DFT results

1. Mn2FeRe2F15 [Cc]: r2SCAN+U conventional cell volume (Z = 4) 1088 Å³
2. Cd2AsI [P3m1]: DFT-LDA cell volume V 124.4 Å³, number of formula units Z 1
3. Zr3Nb2Cr3N8 [Pm]: GGA-PBEsol volume of the unit cell (Z = 1) 163.5 Å³
4. MoGaO4 [I41md]: MACE-MPA-0 (machine-learned potential) unit-cell volume 267.3 Å³, number of atoms in the cell 24
5. Al2B2P3N [Fmm2]: r2SCAN+D3(BJ) cell volume (32 atoms) 427.3 Å³
6. W3TaSe3Te5 [Pm]: PBE+D3(BJ) volume of the conventional unit cell 276.7 Å³, number of atoms in the cell 12
7. Cs2PdTe2 [Pbam]: HISS conventional cell volume 381.5 Å³, number of formula units Z 2
8. MnFePt3Ni3 [P4mm]: MACE-MPA-0 (machine-learned potential) conventional cell volume (8 atoms) 107.3 Å³, volume per atom 13.41 Å³
9. CsCr2OF5 [I41md]: GGA-PBE volume of the conventional unit cell (Z = 4) 549.4 Å³, volume per atom 15.26 Å³
10. Hf3AlN [Cmcm]: HISS volume of the conventional unit cell (20 atoms) 331.4 Å³
11. Mg3CdZn2Te6 [Cm]: r2SCAN+rVV10 volume of the conventional unit cell (24 atoms) 762.0 Å³
12. fcc strontium: PET-OMat-S (machine-learned potential) unit cell volume (4 atoms) 219.4 Å³
13. W4IrB4 [C2/m]: r²SCAN unit cell volume (18 atoms) 196.2 Å³
14. cubic lead titanate [Pm-3m]: rev-vdW-DF2 volume of the unit cell (Z = 1) 61.06 Å³, volume per atom 12.21 Å³
15. CdPbN2 [I-42d]: PET-MAD-S 1.6 (machine-learned potential) cell volume 273.5 Å³, number of atoms in the cell 16, volume per atom 17.10 Å³
16. Sr2MgAu3Zn4 [P-4m2]: r²SCAN cell volume (10 atoms) 213.9 Å³